Calculated properties

RbNpV₂O₈ in #12 by r2SCAN+U → energy above the convex hull 24 meV atom⁻¹, ρ_calc 4.07 g/cm^3
C₁₀H₁₆Cl₂N₄ in #15 by r2SCAN+rVV10 → energy above the convex hull 175 meV atom⁻¹, cohesive energy of the solid 4.46 eV per atom, ρ_calc 1.44 g/cm^3
CsKNa2I4 in P2/m by r2SCAN+rVV10 → energy above the convex hull 42 meV atom⁻¹, cohesive energy of the solid 2.79 eV per atom, ρ_calc 3.70 g/cm^3, ΔEf with SOC -1.554 eV per atom
CmOBr in #129 by r2SCAN+rVV10 → energy above the convex hull 0.0 meV atom⁻¹, cohesive energy of the solid 5.91 eV per atom, ρ_calc 9.31 g/cm^3, total magnetic moment 0.00 μB per formula unit, ΔEf with SOC -3.063 eV per atom
TlAgCrCl₆ in #5 by r2SCAN+U+rVV10 → energy above the convex hull 79 meV atom⁻¹, ρ_calc 3.96 g/cm^3, ΔEf with SOC -1.004 eV per atom
Mn₃Ti₃Sn₂O₁₆ in #8 by r2SCAN+U → energy above the convex hull 116 meV atom⁻¹, ρ_calc 4.83 g/cm^3, ΔEf with SOC -2.304 eV per atom